DFT-r2SCAN predicts that KAgIrF6 (P312) has a closest Ir–F contact distance of 1.95 Å, a closest Ag–F contact distance of 2.45 Å and a closest K–F contact distance of 2.66 Å.